Calculated properties

B2 HfCo | SCAN (remark: not the ground state) | volume of the unit cell: 31.05 Å³ | number of atoms in the cell: 2